* orthorhombic SnSi2O6 (C222, orthorhombic): PW91 conventional cell volume (18 atoms) 296.5 Å³
* rhombohedral Sr5In9 (R-3m, rhombohedral): r2SCAN cell volume (hexagonal axes, Z = 3) 1271 Å³
* tetragonal Ti4NbN4 (I4/m, tetragonal): r2SCAN unit cell volume 191.7 Å³, number of formula units Z 2, volume per atom 10.65 Å³
* Sc6Zn6SnSi2 (C2/m): PBEsol volume of the unit cell (30 atoms) 517.6 Å³